Calculated properties

- ZnAg8 in No. 139: r2SCAN bulk modulus K 105 GPa
- ZnFeSnO4 in Imma: r2SCAN+U bulk modulus K 159 GPa
- Pr(HF)(BF4)2F in P21/m: r2SCAN bulk modulus K 42 GPa
- AlZn2KS4 in No. 121: PET-MAD-S 1.6 (machine-learned potential) bulk modulus K 49 GPa
- BiCdMgLi2Sb in No. 25: PBEsol bulk modulus K 38 GPa
- ThPr in No. 166: r2SCAN+D4 bulk modulus K 43 GPa
- Tm(NO3)3 in P21/c: r2SCAN+rVV10 bulk modulus K 29 GPa
- AlNiTa in No. 187: PBEsol bulk modulus K 187 GPa
- hcp elemental gadolinium: r2SCAN bulk modulus K 38 GPa [observed: bulk modulus 37.9 GPa (α, 298 K)]
- In2La6C in No. 225: r2SCAN bulk modulus K 41 GPa
- Ag3BaSi in No. 129: r2SCAN bulk modulus K 62 GPa
- Engel's salt (KMgH9C2O10): r2SCAN bulk modulus K 37 GPa